DFT results

| compound | symmetry | theory | conventional cell volume (10 atoms) [Å³] | volume per atom [Å³] |
|---|---|---|---|---|
| KNaBiNbO6 | Pmmm | DFT-PBE | 138.0 | 13.80 |